{"formula": "CaCu2O4", "sg": "No. 88", "xc": "the RPA on a reaction (on r²SCAN's orbitals)", "mean voltage with Li down to 1.5 V by the RPA [V]": 2.48}